Experiment gives Co0.4Fe0.6 (alloy) a saturation magnetisation of 2.45 T (film, electrodeposited with boron reducer, as deposited). At the r2SCAN+SOC level, tetragonal Fe₃Co₂ [P4/mmm] shows a magnetic hardness parameter κ of 0.12 and a μ₀M_spin of 2.46 T.